| crystal | symmetry | case | method | remark | result |
|---|---|---|---|---|---|
| La2 N2 Se1 | C2/c, monoclinic | electrons as charge carriers | HSE06 with spin–orbit coupling | - | absolute Seebeck coefficient S(T = 900 K) at doping level N = 1e+18 cm⁻³ -711 μV/K; absolute Seebeck coefficient S(T = 900 K) at doping level N = 1e+19 cm⁻³ -524 μV/K; absolute Seebeck coefficient S(T = 900 K) at doping level N = 1e+20 cm⁻³ -333 μV/K; absolute Seebeck coefficient S(T = 900 K) at doping level N = 1e+21 cm⁻³ -159 μV/K |
| B1 Ba1 Ge1 Ir2 | I4mm, tetragonal | - | r2SCAN | - | Fermi-level DOS including spin-orbit effects 0.55 per eV per atom |
| Br1 Te4 V1 | C2/c, monoclinic | - | r2SCAN+rVV10 | - | mean V Bader volume 10.6 Å^3; mean Te Bader volume 33.0 Å^3; mean Br Bader volume 32.8 Å^3 |
| C1 N3 S3 Sc8 | R-3m, rhombohedral | - | r2SCAN | - | bulk modulus B 133 GPa |
| Cd1 Fe1 Pt2 | P4/mmm, tetragonal | - | r2SCAN+rVV10 | - | density of states within about 0.2 eV of the Fermi energy 0.473 states/eV per atom; mean Fermi speed 5.147 10⁵ m/s; spin polarisation near the Fermi level -57.83 %; maximum local spin moment 3.444 Bohr magnetons |
| MoF3 | Pm-3m | - | r2SCAN+U | - | dE_g/dP 22.0 meV/GPa; calculated V(dE_g/dV) -2.24 eV; calculated logarithmic volume derivative of the minimum direct bandgap -2.30 eV; d(log moment)/d(log volume) 0.18; bulk modulus 102 GPa |
| Ag1 Al1 Sn2 Sr1 | I-4m2, tetragonal | - | r2SCAN | - | position of the reflectivity dip 410 nm; reflectivity at the bottom of the spectral dip 54 % |
| Hf1 S6 Sn1 Ti1 | R-3, rhombohedral | - | r2SCAN+rVV10 | - | unit cell dimension a 6.208 Å; cell parameter along the c axis 35.24 Å; density ρ 4.552 g/cm3; average nearest-neighbor distance 2.481 Å |
| B1 Nb1 Se1 | R-3m, rhombohedral | +1.5% strain along the [1-100] axis, no transverse cell relaxation | optB88-vdW | - | density of states within about 0.2 eV of the Fermi energy 0.227 states/eV per atom |
| Ga4 S7 Sr1 | C2/c, monoclinic | - | r2SCAN+D4 | - | CBM effective mass 0.33 mₑ |
| As2 Sn2 Te5 | P-3m1, trigonal | 29% unlike-species pairs, P-3m1 ordering | HSE06 | - | calculated band gap E_g 0.32 eV |
| F12 I1 Na6 | R-3, rhombohedral | - | r2SCAN | - | I NQCC (absolute value) 2.38 MHz; highest zero-field quadrupole resonance frequency of the I nuclei 0.713 MHz |
| Cl2 H1 Li1 | Cm, monoclinic | - | HSE06 | - | calculated band gap E_g 7.20 eV |
| Mn1 Rh4 Ti5 | P4/mmm, tetragonal | (110) slab, 8.4 Å thick film | r2SCAN | - | calculated band gap E_g 0.00 eV |
| Ag1 Pt1 Sr3 | P2_1/c, monoclinic | - | r2SCAN | - | Drude plasma frequency 2.19 eV; rms Fermi velocity ⟨v_F²⟩^(1/2) 3.53 ×10⁵ m/s; product of resistivity and mean free path 37.9 ×10⁻¹⁶ Ω m²; lowest plasma frequency ω_p 1.83 eV; Drude plasma energy (maximum over directions) 2.60 eV; resistivity × MFP along the best axis 27.6 ×10⁻¹⁶ Ω m² |
| ordered Ca3SbAs0.5P0.5 | P2_1/c, monoclinic | - | HSE06 | - | calculated minimum direct band gap 1.69 eV; calculated band gap in the presence of spin-orbit coupling 1.61 eV; calculated lowest direct bandgap including spin-orbit interaction 1.61 eV |
| AlPTe4 | P-42c | - | r2SCAN+rVV10 | - | hull distance 109 meV atom⁻¹; crystal binding energy relative to isolated atoms 3.02 eV per atom; density ρ 4.53 g/cm3; ΔE_f with SOC -0.129 eV per atom |
| C2 Co1 Pa2 | I4/mmm, tetragonal | - | r2SCAN | - | calculated band gap E_g 0.00 eV |
| Mo1 Nb2 V3 | R-3m, rhombohedral | ε_biax = -2% in the (0001) plane | HSE06 | - | total energy per atom referenced to zero strain 12.71 meV atom⁻¹; average in-plane stress (tensile positive) -6.646 GPa |
| Cu1 Er2 O4 | I4/mmm, tetragonal | - | PBEsol+DMFT | 4f levels left out | calculated band gap E_g 0.00 eV |
| BaCa5 | P4/mmm | - | r2SCAN | - | closest Ca–Ca contact distance 3.91 Å; closest Ba–Ba contact distance 4.02 Å |
| Co1 Cu1 Ga1 Pt1 | F-43m, cubic | - | r2SCAN | - | mean Co Bader volume 11.5 Å^3; mean Pt Bader volume 19.0 Å^3; mean Cu Bader volume 10.7 Å^3; mean Ga Bader volume 11.2 Å^3 |
| C14H17ClN2 | P-1, triclinic | - | r2SCAN+rVV10 | - | bulk/shear modulus ratio 2.25; v_l 3.99 km s⁻¹; transverse speed of sound 2.11 km s⁻¹; average sound velocity 2.36 km s⁻¹; θ_Debye 338 K; κ_min 1.1 W/(m·K) |
| Ir1 Pt1 Rh2 | Pmmm, orthorhombic | - | r2SCAN | - | mean atomic volume 14.2 Å^3/atom |